Calculated properties

r2SCAN+rVV10 gives BiSc3Te2 (space group I4/mmm) a CIE 1976 lightness of 62, an a* value of 2, a b* of -3 and a metric chroma C*ab of 4.
DFT (r2SCAN) gives Hf2Al (space group P63/mmc) a CIE 1976 lightness of 75, an a* value of -1, a b* of -2 and a metric chroma C*ab of 3.